First-principles data

Sc6SbS4 [Cmcm]
functional: r2SCAN+rVV10
total spin moment: 0.00 μB/formula unit

orthorhombic ScNbNi₆ [Pmm2]
functional: r2SCAN
total spin moment: 0.00 μB/formula unit

cubic europium(II,III) sulfide [I-43d]
functional: LAK
total spin moment: 19.00 μB/formula unit

cubic Mn₂CuZn [Fm-3m]
functional: r2SCAN
total spin moment: 0.00 μB/formula unit

monoclinic La₈CoAl₂ [C2/m]
functional: r2SCAN
total spin moment: 0.00 μB/formula unit

hexagonal Li₃Zn₂Sn₄ [P6₃/mmc]
functional: r2SCAN
total spin moment: 0.00 μB/formula unit

monoclinic Li₂FeO₃ [C2/m]
functional: r2SCAN+U
total spin moment: 4.00 μB/formula unit

monoclinic RhMnSe₄ [P2/m]
functional: rev-vdW-DF2
remark: other calculations of this phase find no net moment
total spin moment: 2.75 μB/formula unit

CoCr2Se4 [C2/m]
functional: r2SCAN
remark: other calculations of this phase find no net moment
total spin moment: 7.14 μB/formula unit

V2Cr4Ga3C3 [C2/c]
functional: r2SCAN
total spin moment: 0.00 μB/formula unit

triclinic ZnNi₂O₄ [P1]
functional: r2SCAN+U
total spin moment: 1.3 μB/formula unit

cubic Tc₂FeSi [Fm-3m]
functional: r2SCAN
total spin moment: 0.00 μB/formula unit

rhombohedral CaMnF₆ [R-3]
functional: LDA
total spin moment: 3.00 μB/formula unit

Mo2NH [I41/amd]
functional: r2SCAN
total spin moment: 0.00 μB/formula unit

hexagonal MnOsB₂ [P-6m2]
functional: r2SCAN
total spin moment: 0.00 μB/formula unit

Ti5Si2Sb [I4/mcm]
functional: r2SCAN
total spin moment: 0.00 μB/formula unit

rhombohedral Cd₂NiO₂(OH)₂ [R-3m]
functional: r2SCAN
total spin moment: 0.00 μB/formula unit

tetragonal Li₂SrTa₂O₇ [I4/mmm]
functional: r2SCAN
total spin moment: 0.00 μB/formula unit

trigonal ZnMnF₆ [P-31c]
functional: r2SCAN+U
total spin moment: 3.00 μB/formula unit

rhombohedral Tb₄P₃ [R-3m]
functional: r2SCAN+D4
remark: 4f moments left out
total spin moment: 0.00 μB/formula unit

UPd2Pb [Fm-3m]
functional: PBE
total spin moment: 0.00 μB/formula unit

tetragonal vanadium pentoxide [P4₂/mbc]
functional: r2SCAN+U
total spin moment: 0.00 μB/formula unit

cubic Y₈MnNi₈Bi₇ [F-43m]
functional: r2SCAN
total spin moment: 0.00 μB/formula unit

hexagonal yttrium orthoaluminate [P6₃cm]
functional: r2SCAN
total spin moment: 0.00 μB/formula unit